Calculated properties

| crystal | symmetry | method | net magnetic moment [μB per atom] |
|---|---|---|---|
| K3Mg4Se4Br3 | Pmc2_1 | r2SCANh | 0.0 |